[r²SCAN] TiTaNb (Fmm2): Ti-projected spin moment magnitude from a calculation with spin-orbit coupling = 0.57 Bohr magnetons